Computed values

[r²SCAN] monoclinic Na₂CaSnSTe₃ (Cm, monoclinic): shortest distance from S to its first shell of neighbours = 2.434 Å, longest distance from S to its first shell of neighbours = 2.734 Å